Simulation summary

Within r2SCAN+SOC, Ir₂CuPtAl₄ (#21) is found to have a cell volume V (Z = 2) of 219.5 Å³.
Within DFT-PBE, ScBeZn (Imma) is found to have a cell volume V of 178.9 Å³ and a number of atoms in the cell of 12.
Ga₂SiTe (#122) was studied in TM, where its cell volume V (16 atoms) equals 404.0 Å³.
Within r2SCANh, ScNb(PO₄)₂(SO₄) (#9) is found to have a cell volume V of 986.0 Å³, a number of atoms in the cell of 68 and a volume per atom of 14.50 Å³.
Within DFT-PBEsol, Pt₈Ag (#139) is found to have a cell volume V (Z = 2) of 272.5 Å³ and a volume per atom of 15.14 Å³.
Within DFT-PBEsol, V3IrN (Pm-3m) is found to have a cell volume V (5 atoms) of 58.05 Å³.
ScZr₃O (#221) was studied in MACE-MPA-0 (machine-learned potential), where its cell volume V (5 atoms) equals 94.22 Å³.
Within DFT-r2SCAN, Ca2IrO4 (I4/mmm) is found to have a cell volume V (Z = 2) of 180.4 Å³ and a volume per atom of 12.89 Å³.
Within DFT-r2SCAN, MgNiPt₄Zn₄ (#11) is found to have a cell volume V (Z = 2) of 278.8 Å³.
AlB₂N₃ (#187) was studied in rev-vdW-DF2, where its cell volume V (Z = 2) equals 129.8 Å³.
Ta₇Co (#229) was studied in DFT-PBEsol, where its cell volume V equals 266.7 Å³ and its number of formula units Z equals 2.
ZrSnO4 (P2/c) was studied in DFT-r2SCAN, where its cell volume V (12 atoms) equals 146.8 Å³.
Within DFT-PBEsol, IrPtAl₂ (#65) is found to have a cell volume V of 110.8 Å³ and a number of formula units Z of 2.
Cu6Zn5Ga (Cmmm) was studied in DFT-r2SCAN, where its cell volume V equals 300.7 Å³ and its number of atoms in the cell equals 24.
MoCu₃RuNi₃ (#25) was studied in vdW-DF2, where its cell volume V (Z = 1) equals 107.5 Å³.
aluminum chloride (AlCl₃) (#148) was studied in r2SCAN+rVV10, where its cell volume V (hexagonal axes) equals 528.2 Å³, its number of atoms in the cell equals 24 and its volume per atom equals 22.01 Å³.
Within r2SCAN+rVV10, CsAg₃Se₂ (#164) is found to have a cell volume V of 188.3 Å³, a number of formula units Z of 1 and a volume per atom of 31.38 Å³.
Within DFT-r2SCAN, NbV₃Cu₈ (#12) is found to have a cell volume V (24 atoms) of 298.4 Å³.
Within HSEsol, lithium hexafluorozirconate (Li₂ZrF₆) (#162) is found to have a cell volume V of 97.29 Å³ and a number of formula units Z of 1.
Tl-2212 (Tl-2212) was studied in rVV10, where its cell volume V equals 456.3 Å³ and its number of atoms in the cell equals 30.
Within SevenNet-0 (machine-learned potential), ordered Ge₀.₃₇₅Si₀.₆₂₅ (#121) is found to have a cell volume V (16 atoms) of 344.2 Å³.
Within DFT-r2SCAN, RbCdIrCl₆ (#149) is found to have a cell volume V (Z = 1) of 269.4 Å³.
Within DFT-PBEsol, LuNbN₂ (#194) is found to have a cell volume V (Z = 2) of 91.24 Å³.
Within r2SCAN+U+rVV10, PuTiBr₆ (#12) is found to have a cell volume V of 500.8 Å³ and a number of formula units Z of 2.
silver sulfide (Ag₂S) (#40) was studied in DFT-r2SCAN, where its cell volume V equals 269.9 Å³, its number of atoms in the cell equals 12 and its volume per atom equals 22.49 Å³.
Within DFT-PBEsol, ZnPd₂In (#225) is found to have a cell volume V (Z = 4) of 248.1 Å³.
Ni₂Au₂CdGe (#187) was studied in DFT-PBE, where its cell volume V equals 93.44 Å³ and its number of atoms in the cell equals 6.
BaPt₂Ge₂ (#139) was studied in DFT-r2SCAN, where its cell volume V (10 atoms) equals 225.5 Å³.
Within DFT-r2SCAN, La₄HfTi₂O₁₂ (#148) is found to have a cell volume V (hexagonal axes) of 728.2 Å³ and a number of formula units Z of 3.
Within DFT-r2SCAN, NaLaNi₃As₃O (#129) is found to have a cell volume V (36 atoms) of 603.7 Å³.
Within DFT-PBE, NiPd₂Be₂ (#139) is found to have a cell volume V (10 atoms) of 111.9 Å³.
Within DFT-r2SCAN, ordered AlAs₀.₃₇₅Sb₀.₆₂₅ (#160) is found to have a cell volume V (hexagonal axes, 48 atoms) of 1295 Å³.